Simulation summary

According to PBEsol, TaSiSe2 (space group P6_3/mmc) has a volume of the unit cell of 164.4 Å³, a number of formula units Z of 2 and a volume per atom of 20.55 Å³.